{"compound": "La3MgN", "space_group": "Pm-3m", "method": "GGA-PBEsol", "bulk modulus B_0 [GPa]": 61}
{"compound": "tetragonal Ti8FeRh3", "space_group": "P4/mmm, No. 123", "method": "r²SCAN", "ω_p [eV]": 3.37, "RMS Fermi velocity [×10⁵ m/s]": 3.48, "interconnect figure of merit ρλ [×10⁻¹⁶ Ω m²]": 15.6, "smallest principal plasma frequency [eV]": 1.81, "Drude plasma energy (maximum over directions) [eV]": 3.92, "ρ_0λ along the best axis [×10⁻¹⁶ Ω m²]": 11.5}
{"compound": "Fe2OF3", "space_group": "Amm2", "method": "r²SCAN+U", "remark": "without LO-TO splitting", "highest phonon wavenumber at q = 0 (without LO–TO splitting) [cm⁻¹]": 661}
{"compound": "triclinic tetratitanium heptoxide", "space_group": "P1, No. 1", "method": "r²SCAN+U", "titanium phonon band centre [cm⁻¹]": 289, "oxygen phonon band centre [cm⁻¹]": 428}
{"compound": "triclinic GeSi16Se15S16", "space_group": "P1, No. 1", "method": "vdW-DF3-opt2", "average volume per atom [Å3/atom]": 24.4}
{"compound": "tetragonal SrPd2AsP", "space_group": "I4/mmm, No. 139", "method": "r²SCAN", "ω_p [eV]": 3.87, "RMS Fermi velocity [×10⁵ m/s]": 5.56, "interconnect figure of merit ρλ [×10⁻¹⁶ Ω m²]": 20.0, "smallest principal plasma frequency [eV]": 1.76, "Drude plasma energy (maximum over directions) [eV]": 4.58, "ρ_0λ along the best axis [×10⁻¹⁶ Ω m²]": 14.6}
{"compound": "RbUTeSe", "space_group": "R3m", "method": "r²SCAN+rVV10", "magnetic moment per atom [μB/atom]": 0.75}
{"compound": "rhombohedral NaSr2InCl6", "space_group": "R3, No. 146", "method": "r²SCAN+rVV10", "m_h* (ab plane) [m_e]": 14, "hole effective mass along the c axis [m_e]": 2.7}
{"compound": "monoclinic TiNiP", "space_group": "P21/m, No. 11", "method": "r²SCAN", "average volume per atom [Å3/atom]": 12.3}
{"compound": "monoclinic ordered RhSI0.5Br0.5", "space_group": "Cm, No. 8", "method": "r²SCAN+rVV10", "minimum Rh–S interatomic distance [Å]": 2.28, "minimum Rh–Br interatomic distance [Å]": 2.64, "minimum Rh–I interatomic distance [Å]": 2.73}
{"compound": "tetragonal tristrontium silicate", "space_group": "I4/mcm, No. 140", "system": "hole-type charge carriers", "method": "r²SCAN + spin-orbit coupling", "Seebeck coefficient α for a doping density of 1e+18/cm³ at 900 K [μV/K]": 854, "Seebeck coefficient α for a doping density of 1e+19/cm³ at 900 K [μV/K]": 656, "Seebeck coefficient α for a doping density of 1e+20/cm³ at 900 K [μV/K]": 457, "Seebeck coefficient α for a doping density of 1e+21/cm³ at 900 K [μV/K]": 258}
{"compound": "tetragonal Sc3MgPt4", "space_group": "P4/mmm, No. 123", "method": "r²SCAN", "electronic density of states N(E_F) with SO coupling [per eV per atom]": 0.47, "E_coh with spin-orbit coupling [eV per atom]": 5.48}